We ran r2SCAN, harmonic on Al3O3(PO4) in R3m and found that its upper-to-lower edge frequency ratio of the lowest phonon band gap (r2SCAN, 1 if no gap) is 1.14, its E_ZPE (r2SCAN) is 97.9 meV atom⁻¹ and its vibrational entropy S_vib at 298 K (r2SCAN) is 136 J/(mol K).
When orthorhombic SnY4Se2S in Imma, No. 74 is calculated with r2SCAN+rVV10, the energy above the convex hull is 47 meV atom⁻¹, the cohesion energy is 5.49 eV per atom, the density of states at the Fermi energy is 0.31 per eV per atom, the bare electronic specific heat coefficient γ is 5.92 mJ/(mol K²), the crystallographic density D_x is 5.59 g/cc and the ΔE_f with SOC is -1.821 eV per atom.
We ran DFT-r2SCAN on trigonal CrPtCuO6 in P-31c, No. 163 and found that its energy above the convex hull is 181 meV atom⁻¹, its cohesion energy is 4.34 eV per atom, its density of states at the Fermi energy is 0.38 per eV per atom, its bare electronic specific heat coefficient γ is 8.10 mJ/(mol K²), its crystallographic density D_x is 7.51 g/cc and its ΔE_f with SOC is -1.004 eV per atom.
When monoclinic Ga3Cu2 in C2/c, No. 15 is calculated with DFT-r2SCAN, the energy above the convex hull is 58 meV atom⁻¹, the cohesion energy is 3.31 eV per atom, the density of states at the Fermi energy is 0.30 per eV per atom, the bare electronic specific heat coefficient γ is 3.55 mJ/(mol K²) and the crystallographic density D_x is 7.48 g/cc.
We ran PBEsol+DMFT on triclinic Mo6Nb2Ti in P-1, No. 2 and found that its Sommerfeld coefficient γ is 16.002 mJ/(mol K²).
When trigonal ZrHfS in P3m1, No. 156 is calculated with DFT-r2SCAN, the energy above the convex hull is 47 meV atom⁻¹, the cohesion energy is 6.20 eV per atom, the density of states at the Fermi energy is 0.28 per eV per atom, the bare electronic specific heat coefficient γ is 1.95 mJ/(mol K²), the crystallographic density D_x is 8.43 g/cc and the ΔE_f with SOC is -1.193 eV per atom.
We ran DFT-r2SCAN on rhombohedral Ru4ZrSc3 in R-3m, No. 166 and found that its energy above the convex hull is 0.0 meV atom⁻¹, its cohesion energy is 6.01 eV per atom, its density of states at the Fermi energy is 0.59 per eV per atom, its bare electronic specific heat coefficient γ is 11.12 mJ/(mol K²) and its crystallographic density D_x is 7.93 g/cc.
We ran DFT-r2SCAN on cubic TiEuO3 in Pm-3m, No. 221 and found that its energy above the convex hull is 15 meV atom⁻¹, its cohesion energy is 6.53 eV per atom, its density of states at the Fermi energy is 0.26 per eV per atom, its bare electronic specific heat coefficient γ is 3.10 mJ/(mol K²) and its crystallographic density D_x is 6.94 g/cc. In experiments on it, the density is 6.952 g/cm³ (perovskite type, X-ray cell volume).
We ran PET-OMAD-S (machine-learned potential) on cubic CdCa3F8 in Pm-3m, No. 221 and found that its average linear CTE at room temperature is 19.22 ×10⁻⁶ K⁻¹, its Gruneisen gamma at room temperature is 1.916, its heat capacity at constant pressure (300 K) is 274.3 J/(mol K) and its standard entropy at 298.15 K is 295.1 J/(mol K).
When tetragonal SnCuTi2 in P4/mmm, No. 123 is calculated with PBEsol+DMFT, the Sommerfeld coefficient γ is 15.136 mJ/(mol K²).
When AuPd in P-6m2 is calculated with DFT-PBEsol, the frequency of the lowest Γ-point optical mode (negative values denote imaginary frequencies) is 65.53 cm-1, the average linear CTE at room temperature is 11.74 ×10⁻⁶ K⁻¹, the CTE perpendicular to c at room temperature is 12.75 ×10⁻⁶ K⁻¹, the α_c at room temperature is 9.707 ×10⁻⁶ K⁻¹, the Gruneisen gamma at room temperature is 2.573 and the heat capacity at constant pressure (300 K) is 50.64 J/(mol K).
When orthorhombic AlZn2Hf2 in Cmmm, No. 65 is calculated with DFT-r2SCAN, the energy above the convex hull is 26 meV atom⁻¹, the cohesion energy is 4.19 eV per atom, the density of states at the Fermi energy is 0.45 per eV per atom, the bare electronic specific heat coefficient γ is 5.30 mJ/(mol K²), the crystallographic density D_x is 9.91 g/cc and the ΔE_f with SOC is -0.340 eV per atom.
We ran DFT-r2SCAN on tetragonal AgSrBa in I4mm, No. 107 and found that its energy above the convex hull is 32 meV atom⁻¹, its cohesion energy is 2.40 eV per atom, its density of states at the Fermi energy is 0.81 per eV per atom, its bare electronic specific heat coefficient γ is 5.76 mJ/(mol K²) and its crystallographic density D_x is 4.52 g/cc.
We ran PBEsol+DMFT on Hf3Co4Zn in R-3m and found that its Sommerfeld coefficient γ is 39.240 mJ/(mol K²).
We ran DFT-r2SCAN on monoclinic Pd2Hf3Si4 in C2/m, No. 12 and found that its energy above the convex hull is 91 meV atom⁻¹, its cohesion energy is 5.86 eV per atom, its density of states at the Fermi energy is 0.35 per eV per atom, its bare electronic specific heat coefficient γ is 7.47 mJ/(mol K²), its crystallographic density D_x is 9.80 g/cc and its ΔE_f with SOC is -0.750 eV per atom.
When rhombohedral GeSb2Te4 in R3m, No. 160 is calculated with r2SCAN+rVV10, the vibrational entropy S_vib at T = 50 K is 64.4 J/(mol K), the vibrational entropy S_vib at T = 100 K is 152.6 J/(mol K), the vibrational entropy S_vib at T = 200 K is 263.2 J/(mol K), the vibrational entropy S_vib at T = 298 K is 331.1 J/(mol K), the vibrational entropy S_vib at T = 600 K is 451.5 J/(mol K) and the vibrational entropy S_vib at T = 1000 K is 540.4 J/(mol K). Experiment gives GeSb2Te4 (layered tetradymite-like, R-3m) a standard entropy of 308.25 J/(mol K) (298 K, silver-saturated, extrapolated from 455-505 K, EMF of galvanic cells).
We ran DFT-r2SCAN on BiAl(BO3)2 in C2 and found that its heat capacity C_v at 50 K is 34 J/(mol K), its heat capacity C_v at 100 K is 72 J/(mol K), its heat capacity C_v at 200 K is 120 J/(mol K), its heat capacity C_v at 298 K is 154 J/(mol K), its heat capacity C_v at 600 K is 208 J/(mol K) and its heat capacity C_v at 1000 K is 232 J/(mol K).
We ran DFT-r2SCAN on orthorhombic Ru3TiO8 in Immm, No. 71 and found that its heat capacity C_v at 50 K is 19 J/(mol K), its heat capacity C_v at 100 K is 71 J/(mol K), its heat capacity C_v at 200 K is 166 J/(mol K), its heat capacity C_v at 298 K is 220 J/(mol K), its heat capacity C_v at 600 K is 275 J/(mol K) and its heat capacity C_v at 1000 K is 290 J/(mol K).
When orthorhombic Sr2BaS3 in Immm, No. 71 is calculated with r2SCAN+rVV10, the heat capacity C_v at 50 K is 48.6 J/(mol K), the heat capacity C_v at 100 K is 101.4 J/(mol K), the heat capacity C_v at 200 K is 134.4 J/(mol K), the heat capacity C_v at 298 K is 142.2 J/(mol K), the heat capacity C_v at 600 K is 147.6 J/(mol K) and the heat capacity C_v at 1000 K is 148.8 J/(mol K).
When rhombohedral Zn2Ni7Y3 in R-3m, No. 166 is calculated with DFT-r2SCAN, the energy above the convex hull is 6 meV atom⁻¹, the cohesion energy is 4.39 eV per atom, the density of states at the Fermi energy is 0.49 per eV per atom, the bare electronic specific heat coefficient γ is 13.9 mJ/(mol K²) and the crystallographic density D_x is 7.62 g/cc.
We ran DFT-PBEsol on TeO3 in R-3c (at 4 GPa) and found that its frequency of the lowest Γ-point optical mode (negative values denote imaginary frequencies) is 200.5 cm-1, its average linear CTE at room temperature is 6.981 ×10⁻⁶ K⁻¹, its CTE perpendicular to c at room temperature is 7.620 ×10⁻⁶ K⁻¹, its α_c at room temperature is 5.703 ×10⁻⁶ K⁻¹, its Gruneisen gamma at room temperature is 0.888 and its heat capacity at constant pressure (300 K) is 72.04 J/(mol K).
We ran PBEsol+DMFT on rhombohedral AgCo7Ta4 in R-3m, No. 166 (-3% uniaxial deformation along [1-100]) and found that its Sommerfeld coefficient γ is 51.56 mJ/(mol K²).
We ran PBEsol+DMFT on WMo2Co in R-3m and found that its Sommerfeld coefficient γ is 22.912 mJ/(mol K²).
We ran r2SCAN+rVV10 on rhombohedral InBiTe2 in R3m, No. 160 and found that its energy above the convex hull is 90 meV atom⁻¹, its cohesion energy is 2.79 eV per atom, its density of states at the Fermi energy is 0.009 per eV per atom, its bare electronic specific heat coefficient γ is 0.08 mJ/(mol K²), its crystallographic density D_x is 7.03 g/cc and its ΔE_f with SOC is -0.199 eV per atom.